First-principles data

Calculations on TiIn2F6 (space group C2/m, no. 12) with WC yield a unit-cell volume (Z = 2) of 309.4 Å³. With PBEsol, we obtain for CrV (space group Fd-3m, no. 227) a volume of the unit cell of 190.6 Å³, a number of atoms in the cell of 16 and a volume per atom of 11.91 Å³. With optB88-vdW, we obtain for NaHg2GaO4 (space group I-42m) (remark: doubtful: it relaxed to a cell whose proportions differ from the given one's by over 8%) a cell volume of 246.6 Å³ and a number of formula units Z of 2. With PET-MAD-S 1.6 (machine-learned potential), we obtain for NbLiO3 (space group R3m, no. 160) a volume of the conventional unit cell (hexagonal axes, 15 atoms) of 186.3 Å³. Calculations on Ba2PbTi3O9 (space group P4/mmm) with PBE yield a volume of the conventional unit cell of 193.4 Å³, a number of formula units Z of 1 and a volume per atom of 12.89 Å³. Calculations on W2BiNaO8 (space group C2/m, no. 12) with r2SCAN yield a unit cell volume (Z = 4) of 644.2 Å³. With PBEsol+D3(BJ), we obtain for ZnS (space group P42/mnm, no. 136) a cell volume of 157.6 Å³, a number of atoms in the cell of 8 and a volume per atom of 19.70 Å³. With r²SCAN+rVV10, we obtain for C13H13N3O5 (space group P-1, no. 2) a unit cell volume of 627.0 Å³, a number of formula units Z of 2 and a volume per atom of 9.220 Å³. Calculations on MgZnHg4S2Se4 (space group Cm) with PET-OMat-S (machine-learned potential) yield a unit cell volume of 658.6 Å³, a number of formula units Z of 2 and a volume per atom of 27.44 Å³. With r2SCAN, we obtain for In3CoTi12 (space group P4/mmm, no. 123) a cell volume of 286.1 Å³ and a number of formula units Z of 1. Calculations on TiK4S4 (space group P-43m, no. 215) with PBE yield a unit cell volume (Z = 1) of 271.3 Å³. Calculations on GaInO3 (space group R32, no. 155) with MACE-MPA-0 (machine-learned potential) yield a unit-cell volume (hexagonal axes) of 346.5 Å³ and a number of atoms in the cell of 30. Calculations on Pt2Ta2SiGe (space group Pm, no. 6) with HSE06 yield a cell volume (6 atoms) of 94.19 Å³. Calculations on Nb20EuLi3O31N (space group P1, no. 1) with r2SCAN yield a conventional cell volume (56 atoms) of 749.8 Å³. With optB86b-vdW, we obtain for InBiSe3 (space group R3m, no. 160) a unit-cell volume (hexagonal axes, 15 atoms) of 408.0 Å³ and a volume per atom of 27.20 Å³. With PBE, we obtain for Cd3Fe8Dy (space group R3m, no. 160) a unit cell volume (hexagonal axes, Z = 3) of 541.4 Å³. Calculations on SnGeO4 (space group P21/c, no. 14) with r2SCAN yield a cell volume (12 atoms) of 127.6 Å³. Calculations on CoLaSi (space group P4/nmm, no. 129) with r²SCAN+rVV10 yield a volume of the unit cell (6 atoms) of 118.3 Å³ and a volume per atom of 19.71 Å³. Calculations on Ca2Pd2Ge (space group C2/c) with r2SCAN yield a cell volume V of 423.6 Å³ and a number of formula units Z of 4. Calculations on Ba2MgAsP (space group C2/m) with r2SCAN yield a cell volume (20 atoms) of 622.2 Å³ and a volume per atom of 31.11 Å³. Calculations on SrBa2SeO6 (space group Fm-3m, no. 225) with r2SCAN yield a conventional cell volume of 588.4 Å³ and a number of atoms in the cell of 40. Calculations on SrCd (space group Pm-3m) with r2SCAN yield a unit cell volume of 65.98 Å³ and a number of formula units Z of 1. Calculations on In3CuBi12O28 (space group C2, no. 5) with r2SCAN yield a conventional cell volume (88 atoms) of 1269 Å³. Calculations on Y8C2SeS3 (space group C2/m, no. 12) with PBEsol yield a cell volume of 628.2 Å³ and a number of formula units Z of 2. With r²SCAN+U, we obtain for Li4FeNbW2O12 (space group P1) a volume of the conventional unit cell (20 atoms) of 204.8 Å³. With rVV10, we obtain for Re3WS6Te2 (space group P3m1, no. 156) a conventional cell volume of 246.0 Å³ and a number of atoms in the cell of 12. Calculations on CaBaSiO4 (space group P3m1, no. 156) with r2SCAN yield a unit cell volume of 203.8 Å³ and a number of atoms in the cell of 14. With PET-MAD-S 1.6 (machine-learned potential), we obtain for AgYSi (space group P63/mmc, no. 194) a unit cell volume of 123.9 Å³, a number of formula units Z of 2 and a volume per atom of 20.64 Å³. With r2SCAN, we obtain for Ru5Nb2SiB2 (space group P4/mbm, no. 127) a cell volume V (Z = 2) of 249.8 Å³. With SCAN, we obtain for Sn2LaMg (space group P4/mmm, no. 123) a unit cell volume of 106.9 Å³ and a number of formula units Z of 1. Calculations on GaMn6O8 (space group R-3m, no. 166) with PBE+U yield a conventional cell volume (hexagonal axes, Z = 3) of 659.2 Å³. Calculations on Zr5Al2C3 (space group R-3m) with PET-OMat-S (machine-learned potential) yield a cell volume V (hexagonal axes, 30 atoms) of 497.0 Å³ and a volume per atom of 16.57 Å³.